Formula, Space group, Functional, Result
Pd2InHf, No. 65, DFT (r2SCAN), cell volume (8 atoms) 144.9 Å³
GdVB4, No. 55, PBE+U, unit cell volume (24 atoms) 246.0 Å³; volume per atom 10.25 Å³
LiLa2O2, No. 139, DFT (r2SCAN), unit cell volume (10 atoms) 238.6 Å³
AgLa3Y2, No. 123, SevenNet-0 (machine-learned potential), cell volume V (6 atoms) 198.3 Å³
LiAu2, No. 164, DFT-PBE, cell volume (3 atoms) 49.35 Å³
Hg4Te3Se, P-43m, DFT (r2SCAN), conventional cell volume 271.9 Å³; number of formula units Z 1; volume per atom 33.98 Å³
Y2TiSnO6, No. 11, r²SCAN+rVV10, conventional cell volume 847.8 Å³; number of formula units Z 6
arsenopyrite-type RuSbTe, P21/c, DFT-PBEsol, conventional cell volume (Z = 4) 262.1 Å³; volume per atom 21.85 Å³
cubic antiperovskite trisodium oxybromide, -, DFT (r2SCAN), cell volume 93.30 Å³; number of atoms in the cell 5
Ba2MgInZn2Ga4, No. 21, WC, unit-cell volume (Z = 2) 461.8 Å³
K2Na2BaSb2, No. 160, r²SCAN+rVV10, "unit cell volume (hexagonal axes, Z = 3) 742.4 Å³; volume per atom 35.35 Å³"
InCu5Sn2, No. 25, DFT (r2SCAN), unit cell volume 129.9 Å³; number of atoms in the cell 8; volume per atom 16.23 Å³